PBEsol+DMFT run on ordered Ta₀.₅Nb₀.₅Co₂Al₃ [I4/mmm] finished: Sommerfeld coefficient γ = 10.872 mJ/(mol K²)
r2SCAN+rVV10 run on amorphous Ge–Te–S (40 at.% Ge, 37 at.% Te and 23 at.% S) (remark: a learned potential made the glass) finished: vibrational entropy at 300 K = 4.88 k_B per atom, E_ZPE = 27.7 meV/atom
DFT (r2SCAN) run on Hf₄NiZn₃ [P4/mmm] finished: hull distance = 55 meV/atom, cohesion energy = 4.57 eV per atom, D(EF) = 0.50 per eV per atom, band value of the electronic specific heat coefficient = 9.36 mJ/(mol K²), ρ = 11.68 g cm⁻³, formation energy with SOC = -0.258 eV per atom
DFT (r2SCAN) run on SrPd2SbAs [P4/nmm] finished: hull distance = 0.0 meV/atom, cohesion energy = 3.93 eV per atom, D(EF) = 0.44 per eV per atom, band value of the electronic specific heat coefficient = 5.25 mJ/(mol K²), ρ = 7.58 g cm⁻³, formation energy with SOC = -0.846 eV per atom
r2SCAN, harmonic run on Er₃Ga₄Ni₂ [P6̄] finished: upper-to-lower edge frequency ratio of the lowest phonon band gap (r2SCAN, 1 if no gap) = 1, phonon zero-point energy computed with the r2SCAN functional = 25.2 meV/atom, vibrational entropy S_vib at 298 K (r2SCAN) = 338.4 J/(mol K)
PBEsol+DMFT at 600 K with a fixed double counting run on C₃Hf₂Ti₂ [C2/m] finished: percentage of magnetic-ion-derived states at the poorer edge of the DMFT gap Eg, reported as 0 if Eg is zero or set by a wide band = 0.00 %, electronic heat capacity coefficient by DMFT = 7 mJ/(mol K²)
PBEsol+DMFT run on cobalt monosulfide (CoS) [P4/nmm] finished: Sommerfeld coefficient γ = 9.062 mJ/(mol K²)
PBEsol+DMFT run on C₄HfNbSi₂ [P3m1] finished: Sommerfeld coefficient γ = 8.624 mJ/(mol K²)
DFT (r2SCAN) run on InMg₁₅ [P6̄m2] finished: hull distance = 3 meV/atom, cohesion energy = 1.78 eV per atom, D(EF) = 0.36 per eV per atom, band value of the electronic specific heat coefficient = 13.6 mJ/(mol K²), ρ = 2.21 g cm⁻³
PBEsol+DMFT run on C15 Co₂Nb [Fd3̄m] finished: Sommerfeld coefficient γ = 14.562 mJ/(mol K²) [measured: Sommerfeld coefficient = 18.9 mJ/(mol K²) (MgCu2 type)]
DFT (r2SCAN) run on dinickel germanide (Ni2Ge) [Pmmn] finished: hull distance = 40 meV/atom, cohesion energy = 4.62 eV per atom, D(EF) = 0.36 per eV per atom, band value of the electronic specific heat coefficient = 2.52 mJ/(mol K²), ρ = 8.96 g cm⁻³
DFT (r2SCAN) run on IrSc₃ [Immm] finished: hull distance = 94 meV/atom, cohesion energy = 5.41 eV per atom, D(EF) = 0.84 per eV per atom, band value of the electronic specific heat coefficient = 7.96 mJ/(mol K²), ρ = 6.68 g cm⁻³, formation energy with SOC = -0.598 eV per atom
DFT (r2SCAN) run on NiRhPtGa [I-4m2] finished: hull distance = 14 meV/atom, cohesion energy = 5.09 eV per atom, D(EF) = 0.61 per eV per atom, band value of the electronic specific heat coefficient = 5.76 mJ/(mol K²), ρ = 13.22 g cm⁻³, formation energy with SOC = -0.423 eV per atom
r2SCAN+DMFT at 600 K with a fixed double counting run on TiVGaN [P63mc], double counting: fixed, bands: r2scan, kelvin: 600 finished: percentage of magnetic-ion-derived states at the poorer edge of the DMFT gap Eg, reported as 0 if Eg is zero or set by a wide band = 0.00 %, electronic heat capacity coefficient by DMFT = 6.68 mJ/(mol K²)
DFT (r2SCAN) run on CoFeGa₄Sc₂ [Pm] finished: hull distance = 90 meV/atom, cohesion energy = 4.05 eV per atom, D(EF) = 0.43 per eV per atom, band value of the electronic specific heat coefficient = 8.08 mJ/(mol K²), ρ = 6.38 g cm⁻³
PET-OMAD-S (machine-learned potential) run on cubic Sr2Si [Fm-3m] finished: frequency of the lowest Γ-point optical mode (negative values denote imaginary frequencies) = 122.3 cm⁻¹, average linear CTE at 300 K = 18.43 ppm/K, thermodynamic Grüneisen parameter γth at 300 K = 1.365, constant-pressure heat capacity at 300 K = 74.04 J/(mol K), standard entropy at 298.15 K = 125.40 J/(mol K)
r2SCAN, harmonic, at constant volume run on PdGa [P213] finished: harmonic heat capacity at 298 K by r2SCAN = 47.8 J/(mol K)
PBEsol+DMFT run on AlFe₂Ti₃(101) surface [P4/mmm], 5.6 Å film finished: Sommerfeld coefficient γ = 21.318 mJ/(mol K²)
r2SCAN+rVV10 run on CeThSe2 [I41/amd] finished: hull distance = 12 meV/atom, cohesion energy = 5.95 eV per atom, D(EF) = 0.77 per eV per atom, band value of the electronic specific heat coefficient = 7.24 mJ/(mol K²), ρ = 8.36 g cm⁻³, formation energy with SOC = -1.920 eV per atom
PBEsol+DMFT run on CoNi₄(100) surface [C2/m], 3.5 Å film finished: Sommerfeld coefficient γ = 223.25 mJ/(mol K²)
PBEsol+DMFT run on HfTiMoCo [P4mm] finished: Sommerfeld coefficient γ = 12.824 mJ/(mol K²)
DFT (r2SCAN) run on CCoTS (Cu2CoSnS4) [I4̄2m] finished: heat capacity Cv at 50 K = 52.8 J/(mol K), heat capacity Cv at 100 K = 107.2 J/(mol K), heat capacity Cv at 200 K = 163.2 J/(mol K), heat capacity Cv at 298 K = 180.8 J/(mol K), heat capacity Cv at 600 K = 194.4 J/(mol K), heat capacity Cv at 1000 K = 197.6 J/(mol K)
r2SCAN+U run on Pm5Co2O12 [C2/m] finished: hull distance = 52 meV/atom, D(EF) = 0.31 per eV per atom, band value of the electronic specific heat coefficient = 14.1 mJ/(mol K²), ρ = 6.65 g cm⁻³, non-4f contribution to the total magnetic moment = 3 μB per formula unit
DFT (r2SCAN) run on B₂GeMn₂Rh₅ [P4/mbm] finished: hull distance = 0.0 meV/atom, cohesion energy = 5.57 eV per atom, D(EF) = 0.19 per eV per atom, band value of the electronic specific heat coefficient = 4.5 mJ/(mol K²), ρ = 9.55 g cm⁻³